DFT results

We ran r²SCAN+rVV10 on Fe(110) [Im-3m] deposited on TbZn(110) [Pm-3m] and found that its W_sep is 3.24 J m-2, its minimum interfacial distance is 2.54 Å and its contact potential difference is 1.16 eV.